DFT results

When KRhBi in P4/nmm, #129 is calculated with r2SCAN, the calculated bandgap is 0.00 eV. We ran HSE06 on half-Heusler ErAuSn in F-43m (remark: 4f levels left out) and found that its calculated bandgap is 0.19 eV. When In2AlN3 in I-4m2, #119 is calculated with HSE06@PBE, the calculated bandgap is 1.50 eV. We ran HSE06 on RaO in Fm-3m and found that its calculated bandgap is 3.07 eV. When BaRu2O5F2 in C2, #5 is calculated with HSE06, the calculated bandgap is 2.16 eV. When HoCo2B2 in I4/mmm, #139 is calculated with PBE (remark: 4f levels left out), the calculated bandgap is 0.00 eV. We ran r2SCAN+U on Cr2Nb4O13 in C2/m and found that its calculated bandgap is 1.58 eV. We ran HSE06 on diiodine hexaoxide (IO3) in R-3, #148 and found that its calculated bandgap is 1.47 eV. When CsKNb2O6 in I4mm (no spin) is calculated with r2SCAN, the calculated bandgap is 2.08 eV. When B2NAs in P-4m2, #115 (+3% strain along [110], no Poisson relaxation) is calculated with revPBE, the calculated bandgap is 0.00 eV. When Ba2HfZrO6 in P4/mmm, #123 is calculated with HSE06@PBE, the calculated bandgap is 5.17 eV. We ran PBE0 on InAlPSb in R3m and found that its calculated bandgap is 1.24 eV. When W2MoS9 in Cmmm is calculated with revTPSS, the calculated bandgap is 0.00 eV. We ran HSE06@PBE on HZO (HfZrO4) in Pmmn, #59 and found that its calculated bandgap is 6.26 eV. When Rb2Tl2In in I4/mmm, #139 is calculated with HSE06, the calculated bandgap is 0.00 eV. We ran PBEsol on half-Heusler YNiSb (+3.6% (001) biaxial strain, out-of-plane dimension fixed) (remark: doubtful: the gap is so narrow that the bands may be crossed or inverted) and found that its calculated bandgap is 0.12 eV.